DFT results

GaAl2AsSb2 (P3m1, #156); DFT-LDA; unit cell volume: 156.5 Å³; number of formula units Z: 1